First-principles data

compound, space group, theory, result
Mn3P2 (manganese(II) phosphide), "Pnma, No. 62", DFT-r2SCAN, volume of the unit cell 284.4 Å³; number of formula units Z 4
IrPd2In3, "Cmmm, No. 65", DFT-r2SCAN, unit-cell volume (Z = 4) 413.5 Å³
PdNi, P-6m2, MEAM (force field), conventional cell volume (Z = 1) 26.42 Å³; volume per atom 13.21 Å³
InGa2SbN4, "R3m, No. 160", DFT-HSE06, volume of the conventional unit cell (hexagonal axes) 331.0 Å³; number of formula units Z 3
ordered In0.75Ga0.25Sb, "P-43m, No. 215", DFT (LDA), volume of the unit cell 257.8 Å³; number of atoms in the cell 8
K2LaAuTe3, "P6_3/mmc, No. 194", DFT-PBE, unit cell volume 514.9 Å³; number of atoms in the cell 14
Ra2AcTaO6, C2/m, DFT-r2SCAN, volume of the unit cell (Z = 2) 347.2 Å³
CuHg2InS4, "Pmn2_1, No. 31", DFT-r2SCAN, volume of the conventional unit cell 375.4 Å³; number of formula units Z 2; volume per atom 23.46 Å³
NaYTe4O10, P42/nbc, r²SCAN+rVV10, cell volume V (64 atoms) 1061 Å³
HgTeO3 (mercury(II) tellurite), "P-1, No. 2", r²SCANh, volume of the unit cell 316.4 Å³; number of atoms in the cell 20
ZrRhAuZn, "I-4m2, No. 119", MACE-MPA-0 (machine-learned potential), unit cell volume (8 atoms) 134.2 Å³
cubic barium stannate, "Pm-3m, No. 221", DFT-PBE, unit cell volume 73.15 Å³; number of atoms in the cell 5
ordered Hf0.5Ti0.5O2, "I-4m2, No. 119", PET-OMat-S (machine-learned potential), unit cell volume 155.2 Å³; number of atoms in the cell 12
ICl, P21/c, HSEsol, volume of the conventional unit cell 586.2 Å³; number of atoms in the cell 16
Pt2Ge2TeS, "P2_1, No. 4", r²SCAN+SOC, unit cell volume (12 atoms) 228.7 Å³
Mg2SeS, "P6_3mc, No. 186", SevenNet-0 (machine-learned potential), unit-cell volume 200.4 Å³; number of formula units Z 2
Ni2Ge (dinickel germanide), "P-62m, No. 189", DFT-PBEsol, unit-cell volume (9 atoms) 104.1 Å³
Ca3Ni2Ge3O12, "C2/c, No. 15", r²SCAN+U, cell volume 1824 Å³; number of atoms in the cell 160
RaSmCdPSe2, "Pnma, No. 62", r²SCAN+rVV10, unit-cell volume (Z = 4) 677.0 Å³
Ba4Ge3S9Cl2, P63, vdW-DF3-opt2, unit cell volume (Z = 2) 990.4 Å³
PbGe5, "I-4m2, No. 119", DFT (LDA), unit-cell volume (12 atoms) 290.3 Å³; volume per atom 24.19 Å³
Ba2CuO2IBr, "I4mm, No. 107", MACE-MPA-0 (machine-learned potential), volume of the unit cell 350.2 Å³; number of formula units Z 2
Ti4N3, Cmmm, DFT-PBEsol, cell volume (Z = 2) 147.2 Å³; volume per atom 10.52 Å³
ordered Hg0.5Zn0.5Se, "R3m, No. 160", PET-OMAD-S (machine-learned potential), "unit-cell volume (hexagonal axes, 12 atoms) 305.3 Å³"
Sc2Rh3Al9, "C2/c, No. 15", DFT-r2SCAN, conventional cell volume (Z = 4) 884.8 Å³
TlBO2, P41, DFT-r2SCAN, cell volume V (32 atoms) 516.8 Å³
Mg3LaY2Ir3, "Amm2, No. 38", DFT-r2SCAN, unit cell volume (Z = 2) 379.8 Å³
wurtzite CdSe, P63mc, MACE-MPA-0+D3(BJ) (machine-learned potential), unit cell volume 115.9 Å³; number of formula units Z 2; volume per atom 28.96 Å³
Cd3Al3Sb2AsSe3, "Cm, No. 8", DFT-PBEsol, cell volume V 655.5 Å³; number of formula units Z 2; volume per atom 27.31 Å³
CdHg2S2Se, "R3m, No. 160", DFT-HSE06, unit-cell volume (hexagonal axes) 486.6 Å³; number of formula units Z 3
Ta2Ir5RuC4, I4/mmm, HISS, cell volume V (Z = 2) 274.1 Å³
Li2AgF6, P42/mnm, DFT-r2SCAN, volume of the conventional unit cell (18 atoms) 201.4 Å³